LuPdZn in No. 189 / a learned potential, harmonic, on a structure that the potential relaxed and DFT didn't / MLIP-predicted lowest ω_opt(Γ) (< 0 if imaginary): 66 1/cm / MLIP highest zone-center phonon frequency without the non-analytical correction: 180 1/cm / lowest phonon frequency at cell-doubling wavevectors from a machine-learning potential (negative if imaginary): 30 1/cm / largest imaginary phonon frequency from a machine-learning potential (given as negative, 0 if none): 0 1/cm / highest phonon wavenumber calculated with a machine-learning force field: 195 1/cm / average vibrational frequency calculated with a machine-learned force field: 114 1/cm
GaBN2 in No. 122 / a calculation of effective masses (r²SCAN on HSE06's structure, without spin-orbit coupling) / average hole effective mass: 0.88 m0 / electron effective mass for density of states calculations: 0.38 m0 / minimum directional electron effective mass: 0.33 m0 / maximum directional electron effective mass: 0.51 m0 / splitting between the lowest and next conduction bands at the conduction band minimum: 1.05 eV / r²SCAN hole DOS mass mdh: 1.04 m0